Calculations on Cu3Au-type Ni3Pt (+2.4% [110]/[001] shear strain) with PBEsol+DMFT yield a Sommerfeld coefficient γ of 40.88 mJ/(mol K²). With PBEsol+DMFT, we obtain for rock-salt CCr (+0.8% equibiaxial strain in (110)) a Sommerfeld coefficient γ of 10.284 mJ/(mol K²). Calculations on Ti2Co3Zn [P-3m1] (on the lattice of Mn2Co3Zn) with PBEsol+DMFT yield a Sommerfeld coefficient γ of 16.626 mJ/(mol K²). With PBEsol+DMFT, we obtain for trigonal AuCo2CuSn4 [P-3m1, trigonal] a Sommerfeld coefficient γ of 15.296 mJ/(mol K²).